Calculated properties

Q: What does r²SCAN give for a neutral Zr vacancy in Zr3SnO8 [P1]?
A: The change of the net moment by a vacancy is 0.00 μB.

Task: estimate the r²SCAN result for a neutral Se vacancy in Ra$_3$Ge$_4$Se [I4/mcm].
Answer: change of the net moment by a vacancy 0.29 μB

Task: estimate the r2SCAN+rVV10 result for a neutral Mg vacancy in Mg3Ga2Se6 [R3].
Answer: change of the net moment by a vacancy 0.00 μB